Calculated properties

* Nd2SeTe (space group R3m): r2SCAN+rVV10 (remark: 4f moments left out) total spin moment per formula unit 0.00 μB
* Rb2Mn2Pd3Br12 (space group P21/m): r2SCAN+U+rVV10 magnetic moment 0.00 μB per formula unit
* CuAlTeSe (space group I212121): r2SCAN meta-GGA total spin moment per formula unit 0.00 μB
* F15Hf2ScV2 (space group R3c): r2SCAN+U (remark: the magnetic order is undecided) magnetic moment per formula unit 0.00 μB
* O20Tc3Ti6V (space group I41md): r2SCAN+U total magnetic moment 4.00 μB per formula unit
* CoGa4 (space group I4/mmm): r2SCAN meta-GGA magnetic moment 0.00 μB per formula unit
* Co2GaY2 (space group C2/c): DFT (PBEsol) magnetic moment 0.34 μB/formula unit
* BiGeNi5 (space group I4/mmm): DFT-LDA total spin moment per formula unit 0.00 μB
* Co4HfSc3 (space group Pmmm): r2SCAN meta-GGA total magnetic moment 1.59 μB/formula unit
* Br6K2Ni (space group Fm-3m): r2SCAN+rVV10 total magnetic moment 0.00 μB per formula unit
* CaCl10Sr4 (space group R-3m): HSE06 hybrid DFT net magnetic moment 0.00 μB per formula unit
* LuZnSn (space group P63/mmc): r2SCAN meta-GGA net magnetic moment 0.00 μB per formula unit
* Li2CdSnS4 (space group Pmn21): r2SCAN meta-GGA net moment m per formula unit 0.00 Bohr magnetons
* BaCa6O(PO4)4 (space group R-3m): r2SCAN meta-GGA total magnetic moment 0.00 μB per formula unit
* Hf2MnTe2 (space group I4/mmm): r2SCAN+rVV10 magnetic moment 0.00 μB per formula unit
* C15 Ni2Np: SOGGA11 (remark: doubtful: the cell isn't fully relaxed; other calculations of this phase find no net moment) total magnetic moment 3.32 μB/formula unit
* B4NZr3 (space group R-3m): r2SCAN meta-GGA total magnetic moment 0.00 μB per formula unit
* Co3O8PV (space group C2/m): PBE+U total magnetic moment per formula unit 0.00 μB
* Cl6Fe2Ni (space group C2/c): r2SCAN+U+rVV10 total magnetic moment 0.00 μB/formula unit
* S4SnZr (space group P2/m): HSE06+D3 total magnetic moment 0.00 μB per formula unit
* silver(I) iodide (space group F-43m): r2SCAN+rVV10 magnetic moment 0.00 μB/formula unit
* CoHfNiRu (space group F-43m): DFT (PBEsol) (remark: another spin order may be lower) magnetic moment 2.60 μB/formula unit
* InSiSe3 (space group R-3): rev-vdW-DF2 total magnetic moment per formula unit 0.00 μB
* beryllium carbide (space group Fm-3m): r2SCAN+rVV10 net magnetic moment 0.00 μB/formula unit
* CaRe2Si2 (space group I4/mmm): r2SCAN meta-GGA total magnetic moment 0.00 μB/formula unit
* Al4HgMn2Ni (space group Pmmm): DFT (PBEsol) (remark: another spin order may be lower) total magnetic moment 4.22 μB/formula unit
* V2As (space group Pmmn): r2SCAN meta-GGA magnetic moment 0.00 μB per formula unit
* Al4Co8ScZr3 (space group Pm-3m): DFT (PBEsol) (remark: another spin order may be lower) total spin moment per formula unit 3.17 μB
* K2(HF)3(HF2)F·H2O (space group C2/m): r2SCAN+rVV10 net moment per formula unit 0.00 μB
* titanium beryllide (space group I4/mmm): OFR2 magnetic moment 0.00 μB/formula unit
* Chevrel-phase Mo6S8Y: r2SCAN meta-GGA total magnetic moment 0.00 μB/formula unit
* GaReSi (space group I4mm): r2SCAN meta-GGA magnetic moment per formula unit 0.00 μB